{"formula": "Al5PtSc", "sg": "P4/mmm", "xc": "r²SCAN", "mean Bader basin volume V_Bader of Sc [Å^3]": 11.6, "mean Bader basin volume V_Bader of Pt [Å^3]": 38.9, "mean Bader basin volume V_Bader of Al [Å^3]": 13.9}